Computed values

crystal & space group & system & theory & workfunction [eV] \\
\hline
orthorhombic Ta3B4 & #71 & (001) face, Ta-terminated, with B beneath & r2SCAN & 4.1 \\